Calculated properties

Task: estimate the r2SCAN meta-GGA result for Al5Hf (P4/mmm).
Answer: volume of the conventional unit cell 199.2 Å³, number of atoms in the cell 12 and volume per atom 16.60 Å³

Q: What does MACE-MPA-0+D3(BJ) (machine-learned potential) give for Bi2Cs2O5 (P1)?
A: The volume of the conventional unit cell (Z = 1) is 203.3 Å³.

Q: What does DFT (PBEsol) give for Ti3N4 (C2/m)?
A: The volume of the conventional unit cell (14 atoms) is 146.2 Å³.

Q: What does DFT (PBEsol) give for InScGa2N4 (R-3m)?
A: The volume of the conventional unit cell (hexagonal axes) is 255.4 Å³ and the number of formula units Z is 3.

Task: estimate the PET-OMAD-S (machine-learned potential) result for Zn2PdRu (P4/mmm).
Answer: volume of the conventional unit cell (Z = 1) 53.44 Å³ and volume per atom 13.36 Å³

Task: estimate the r2SCAN meta-GGA result for Ga4B4As6BiSb (Pm).
Answer: volume of the conventional unit cell 314.3 Å³, number of atoms in the cell 16 and volume per atom 19.65 Å³

Q: What does PET-MAD-S 1.6+D3(BJ) (machine-learned potential) give for AlSb (P42/mnm)?
A: The volume of the conventional unit cell is 243.5 Å³ and the number of formula units Z is 4.

Q: What does r2SCAN meta-GGA give for RhNbO4 (I41md)?
A: The volume of the conventional unit cell is 269.0 Å³ and the number of formula units Z is 4.

Task: estimate the r2SCAN+SOC result for TlHf2N (P6_3/mmc).
Answer: volume of the conventional unit cell 134.9 Å³ and number of formula units Z 2

Task: estimate the DFT (PBEsol) result for In2Cd3O6 (R3m).
Answer: volume of the conventional unit cell (hexagonal axes, 33 atoms) 490.2 Å³

Q: What does r2SCAN+U give for Y7CuMn8Te8O48 (P1)?
A: The volume of the conventional unit cell (Z = 1) is 882.7 Å³.

Q: What does DFT-LDA give for Al2PAs (P3m1)?
A: The volume of the conventional unit cell (8 atoms) is 170.4 Å³ and the volume per atom is 21.30 Å³.

Task: estimate the r2SCAN meta-GGA result for CaMgS2 (I41/amd).
Answer: volume of the conventional unit cell (16 atoms) 328.0 Å³ and volume per atom 20.50 Å³

Task: estimate the SevenNet-l3i5 (machine-learned potential) result for Tl12Mn (Im-3).
Answer: volume of the conventional unit cell 794.6 Å³ and number of formula units Z 2

Task: estimate the optB86b-vdW result for AlOI (Pca21).
Answer: volume of the conventional unit cell (Z = 4) 273.4 Å³

Q: What does r2SCAN meta-GGA give for Al3In2Cu5O10 (C2/m)?
A: The volume of the conventional unit cell is 452.8 Å³ and the number of formula units Z is 2.

Task: estimate the DFT (PBE) result for HfO2 (Pca2_1).
Answer: volume of the conventional unit cell 133.8 Å³ and number of formula units Z 4

Q: What does DFT (PBEsol) give for Cd2Zn3Se3TeS (Cm)?
A: The volume of the conventional unit cell is 495.5 Å³ and the number of formula units Z is 2.

Task: estimate the r2SCAN+rVV10 result for C30H22N4O8 (P-1).
Answer: volume of the conventional unit cell 592.0 Å³ and number of formula units Z 1

Q: What does r2SCAN meta-GGA give for FeCoBi2O6 (R3)?
A: The volume of the conventional unit cell (hexagonal axes, 30 atoms) is 351.3 Å³.

Q: What does DFT (PBEsol) give for VRuCoSi3 (R3m)?
A: The volume of the conventional unit cell (hexagonal axes) is 249.4 Å³, the number of atoms in the cell is 18 and the volume per atom is 13.85 Å³.

Q: What does r2SCAN meta-GGA give for MgSrCs2I2Br4 (I4/mmm)?
A: The volume of the conventional unit cell is 790.4 Å³, the number of atoms in the cell is 20 and the volume per atom is 39.52 Å³.

Q: What does r2SCAN+U give for CuAtO4H (Pnma)?
A: The volume of the conventional unit cell (28 atoms) is 332.6 Å³.

Task: estimate the DFT (PBEsol) result for Zn3CdMgTe5 (Cm).
Answer: volume of the conventional unit cell (20 atoms) 602.4 Å³ and volume per atom 30.12 Å³